* KFe$_2$Se$_2$ (space group C2/m): r²SCAN total magnetization per formula unit 0.00 Bohr magnetons
* NbVO$_4$ (space group Pmc2$_1$): r²SCAN (remark: another spin order may be lower) magnetic moment 2.00 μB/formula unit
* CoPd$_6$Zn$_5$ (space group Immm): r²SCAN magnetic moment 2.10 μB/formula unit
* Mg3NTe2 (space group P21/m): r2SCAN+rVV10 net moment 0.00 μB/formula unit
* CaSbO$_3$ (space group R3): r²SCAN total magnetic moment 0.00 μB per formula unit
* YFe$_5$As (space group P4/nmm): r²SCAN (remark: the magnetic order is undecided) total spin moment 13.42 μB/formula unit
* BaMo3(BO3)4 (space group C2): r2SCAN+U total spin moment per formula unit 0.00 μB
* Ca2LaGaN (space group P4/mmm): r²SCAN total magnetic moment per formula unit 0.00 μB
* PbFe$_2$OS$_2$ (space group Pmmn): LDA (remark: another spin order may be lower) magnetic moment 5.24 μB/formula unit
* antiperovskite MgCo$_3$C: PBE (remark: other calculations of this phase find no net moment) total magnetization per formula unit 1.08 Bohr magnetons
* MgNi$_4$S$_5$ (space group I4/mmm): r2SCAN+rVV10 magnetic moment per formula unit 0.00 μB
* hollandite titanium dioxide (space group I4/m): HSE06 magnetic moment 0.00 μB/formula unit